{"formula": "Nb4TiC3", "sg": "P6_3/mmc, no. 194", "xc": "r²SCAN", "unit cell volume (Z = 2) [Å³]": 212.7}
{"formula": "InAgO", "sg": "P-42m, no. 111", "xc": "r²SCAN", "unit cell volume (12 atoms) [Å³]": 241.4, "volume per atom [Å³]": 20.12}